With PET-OMat-S (machine-learned potential), we obtain for PtZn2Ge in P63/mmc (+3% biaxial strain in the (0001) plane) an E_strain of 20.70 meV atom⁻¹ and a ⟨σ∥⟩ (tension positive) of 6.213 GPa.
With r2SCAN meta-GGA, we obtain for Ga3Ge2PdSc3 in P-62m an unscreened Drude plasma frequency ħω_p of 3.16 eV, a lowest principal unscreened plasma frequency of 2.67 eV, a lowest plasmon energy of 15.34 eV, a percentage of solar radiation absorbed by an opaque slab of 47 %, a T_lum (film thickness 10 nm) of 19 % and a spectral width of the indefinite-permittivity range of 0.00 eV.
With r²SCAN+rVV10, we obtain for GeW2S6 in C2/m a computed band gap Eg of 0.00 eV.
Calculations on Cu2MgF6 in Pnnm with r²SCAN+U yield a max. atomic-sphere spin moment ms of 0.81 μ_B and a ΔE (lowest non-altermagnetic order minus lowest altermagnetic order) of -5.0 meV per magnetic atom.
Calculations on an O dopant on a F site in calcium fluoride in Fm-3m with HSE06 hybrid DFT (remark: the host may rearrange around O_F(+2); shallow levels aren't counted) yield a highest thermodynamically stable charge state of 2 e.
With r2SCAN meta-GGA, we obtain for Li3MnN3Sr in R-3 a Vzz(N) of -1.06 ×10²¹ V/m², a N quadrupolar asymmetry parameter ηQ of 0.47, a magnitude of e²qQ/h at the N site of 0.524 MHz and a highest pure quadrupole resonance frequency of nitrogen of 0.455 MHz.
With r2SCAN meta-GGA, we obtain for Pr5Sn3 in P63/mcm an atomic volume of 33.0 A^3/atom.
Calculations on Ra2EuWO6 in Fm-3m with r2SCAN meta-GGA yield a Ra 6d partial density of states at the Fermi level per eV per Ra atom of 0.007, a Eu 5d partial density of states at the Fermi level per eV per Eu atom of 0.013, a Eu 4f partial density of states at the Fermi level per eV per Eu atom of 2.00, a W 5d partial density of states at the Fermi level per eV per W atom of 0.052 and an O 2p partial density of states at the Fermi level per eV per O atom of 0.010.
With r2SCAN meta-GGA, we obtain for Pd2Zn3Zr2 in C2/m an elastic constant C46 of -3.8 GPa.
Calculations on Ge3Mg4SiSr2 in P-4m2 with r2SCAN meta-GGA yield an interband contribution to ε2 at 3 eV of 21 and an interband contribution to ε2 at 5 eV of 6.1.
With r2SCAN meta-GGA, we obtain for NaTl-type LiZn an interband contribution to ε2 at 0.5 eV of 40, an interband contribution to ε2 at 0.75 eV of 36, an interband contribution to ε2 at 1 eV of 20, an interband contribution to ε2 at 1.25 eV of 8.2, an interband contribution to ε2 at 1.5 eV of 4.6 and an interband contribution to ε2 at 2 eV of 2.0.
Calculations on La12Rh6Sn in Im-3 with r2SCAN meta-GGA yield a Vzz(La) of -7.68 ×10²¹ V/m², a La quadrupolar asymmetry parameter ηQ of 0.48, a magnitude of e²qQ/h at the La site of 38.2 MHz, a highest pure quadrupole resonance frequency of lanthanum of 8.00 MHz, a Vzz(Rh) of 12.7 ×10²¹ V/m² and a Rh quadrupolar asymmetry parameter ηQ of 0.81.